orthorhombic Sr2SnS4 (100) on SiC (110) [F-43m] by r²SCAN+rVV10 with HSE06 band edges -> valence offset (film less substrate) -0.89 eV, conduction offset (film less substrate) 0.47 eV
Fm-3m KCl(100) on P-4m2 InGaSb2(001) [zincblende (100)] by r²SCAN+rVV10 with HSE06 band edges -> valence offset (film less substrate) -4.15 eV, conduction offset (film less substrate) 2.33 eV
cubic ZnS (110) on orthorhombic PtO2 (110) by r²SCAN+rVV10 with HSE06 band edges -> valence offset (film less substrate) -0.531 eV, conduction offset (film less substrate) 0.760 eV
Pmc21 AlInN2(010) [wurtzite (10-10)] on Pna21 ZnGeN2(100) by r²SCAN+rVV10 with HSE06 band edges -> valence offset (film less substrate) 0.0800 eV, conduction offset (film less substrate) -0.669 eV
B1 MgO (100) on tetragonal Ba3In2O6 (001) by r²SCAN+rVV10 with HSE06 band edges -> valence offset (film less substrate) 0.102 eV, conduction offset (film less substrate) 4.68 eV
rhombohedral double perovskite Ba2BiSbO6 (11-20) on half-Heusler NbFeSb (110) by r²SCAN+rVV10 with HSE06 band edges -> valence offset (film less substrate) -1.34 eV, conduction offset (film less substrate) 0.104 eV
monoclinic Y2SiO5 (10-1) on cubic YNiBi (100) by r²SCAN+rVV10 with HSE06 band edges -> valence offset (film less substrate) -5.03 eV, conduction offset (film less substrate) 1.31 eV
M'-type GdTaO4 (001) on tetragonal AlGaAs2 (112) [zincblende (110)] by r²SCAN+rVV10 with HSE06 band edges (remark: 4f levels left out) -> valence offset (film less substrate) -3.69 eV, conduction offset (film less substrate) 0.16 eV